Calculations on trigonal Ag1 F6 Rb1 Ti1 (P312, #149) with r²SCAN+D3(BJ)-ATM yield a unit cell volume of 165.2 Å³ and a number of formula units Z of 1.
Calculations on InGaO$_{3}$ II with DFT-PBEsol yield a unit cell volume (Z = 2) of 115.2 Å³ and a volume per atom of 11.52 Å³.
Calculations on trigonal Mg1 O4 Zn3 (P3m1, #156) with PET-OMAD-S (machine-learned potential) yield a unit cell volume of 94.70 Å³, a number of formula units Z of 1 and a volume per atom of 11.84 Å³.
Calculations on orthorhombic Sb2 Se1 Zr3 (Immm, #71) with DFT-r2SCAN yield a unit cell volume (12 atoms) of 282.6 Å³.